First-principles data

According to LDA, the Ca₃Al₂Si₂(010) surface (Immm) (slab thickness = 6.7 Å) has a density of states N(E) averaged over approximately EF ± 0.2 eV of 0.544 states/eV per atom.

According to r2SCAN, the perovskite SrHfS₃(010) surface (top layer S, then Hf, from the bulk band edges) has a VBM depth below vacuum of 6.62 eV.

At the r2SCAN level, SrPd(PO4)2 (P-3) shows a Vzz at the Sr nucleus of 3.65 ×10²¹ V/m², a (Vxx − Vyy)/Vzz at the Sr site of 0.00, an abs(CQ) for Sr of 26.9 MHz, a frequency of the uppermost Sr NQR line of 4.49 MHz, a Vzz at the P nucleus of -2.24 ×10²¹ V/m² and a (Vxx − Vyy)/Vzz at the P site of 0.00.

At the r2SCAN level, NaNbO2 (P63/mmc) (at 300 K) shows a frequency at 50% cumulative lattice thermal conductivity of 152 1/cm and a frequency at 90% cumulative lattice thermal conductivity of 271 1/cm.

According to r2SCAN, Ba₅Ge₃ (P4/ncc) has a N_5d(EF) of Ba in states/(eV·Ba atom) of 0.13, a N_4s(EF) of Ge in states/(eV·Ge atom) of 0.012 and a N_4p(EF) of Ge in states/(eV·Ge atom) of 0.15.

According to r2SCAN+rVV10, TaTe₂ (Fmm2) (remark: elastically unstable) has a second-order elastic constant C11 of 116 GPa, a second-order elastic constant C12 of 11.9 GPa, a second-order elastic constant C13 of 34.5 GPa, a second-order elastic constant C22 of 36.6 GPa, a second-order elastic constant C23 of 4.5 GPa and a second-order elastic constant C33 of 115 GPa.

At the HSE06 + SOC level, Y₄SnTe₄ (C2/m) shows a σ/τ (no doping, third principal direction, T = 300 K) of 9.0 ×10¹⁸ per Ω m s, a σ/τ (no doping, third principal direction, T = 600 K) of 11 ×10¹⁸ per Ω m s and a σ/τ (no doping, third principal direction, T = 900 K) of 13 ×10¹⁸ per Ω m s.

At the r2SCAN level, Ti₃Cr₈Al (R3m) shows a Vzz at the Al nucleus of -0.10 ×10²¹ V/m², a (Vxx − Vyy)/Vzz at the Al site of 0.00, an abs(CQ) for Al of 0.356 MHz and a frequency of the uppermost Al NQR line of 0.107 MHz.

According to r2SCAN+rVV10, a film of ThGe (100) on ZrSiO₄ (110) has a shortest nearest-neighbour distance across the interface of 2.31 Å and a dipole potential step across the interface of -0.306 eV.

According to r2SCAN, ZrPt4 (Imma) has a mean net atomic charge of Zr from Bader analysis of 1.97 e and a mean net atomic charge of Pt from Bader analysis of -0.49 e.

According to r2SCAN+rVV10, TlSnAsF₆ (P3) has an energy above the convex hull of 92 meV atom⁻¹, a crystal binding energy relative to isolated atoms of 3.83 eV atom⁻¹, a ρ of 5.43 g/cm3 and a formation enthalpy with spin-orbit coupling of -2.227 eV atom⁻¹.

According to r2SCAN, CoRh₈ (I4/mmm) has a shear elastic modulus of 146 GPa, a tensile modulus of 371 GPa, a negative ratio of transverse to axial strain of 0.27, a ρ of 12.1 g/cm3, a bulk modulus B of 267 GPa and a universal anisotropy index (5G_V/GR + KV/KR − 6) of 0.38.

According to r2SCAN, MgCu5Al2 (P4/mmm) has an imaginary dielectric function ε2 (interband only) at 3 eV of 16 and an imaginary dielectric function ε2 (interband only) at 5 eV of 5.9.

According to r2SCAN, RbK3P2O7 (C2221) has an E(VB) − E(VB−1) of 0.00 eV.

At the r2SCAN+rVV10 level, a film of GaSb (110) on BeSe (110) shows an ideal work of separation (W_sep) of 0.17 J/m^2, a shortest nearest-neighbour distance across the interface of 3.64 Å and a dipole potential step across the interface of 0.05 eV.

According to LAK, Si substituting for Ge (next to 6 Os and 3 Sc) in ScOsGe (P6̄2m) (1/9 substitution) has a density of states N(E) averaged over approximately EF ± 0.4 eV of 0.218 states/eV per atom.

At the r2SCAN+rVV10 level, a film of AgCuS (010) on cubic C (100) shows a shortest nearest-neighbour distance across the interface of 1.80 Å and a dipole potential step across the interface of 0.02 eV.

At the r2SCAN level, YAlB (Cmcm) shows a ΔHf of -0.31 eV atom⁻¹.

According to MACE-MPA-0 (machine-learned potential), LiTaIrAl (F4̄3m) has an average volume per atom of 14.5 Å^3/atom.

According to r2SCAN, SrVO3F (Pm) has a ΔHf of -3.13 eV atom⁻¹.

At the r2SCAN+U level, BiFeCr2O8 (C2/m) shows a net magnetization of 0.08 μ_B/atom.

According to HSEsol, TaPd₂ (I4/mmm) has a density of states N(E) averaged over approximately EF ± 0.2 eV of 0.320 states/eV per atom and an average band velocity magnitude at EF of 5.949 10⁵ m/s.

At the r2SCAN+rVV10 level, the NaCl-type LaP(111) surface (top layer half a layer of La, then P) shows a displacement of surface lanthanum atoms away from the middle of the slab of -0.35 Å.

At the r2SCAN level, beta-WB (Cmcm) shows a ΔHf of -0.36 eV atom⁻¹. When WB (tetragonal, I41/amd) is measured, the formation enthalpy is -66.1 kJ/mol (298 K).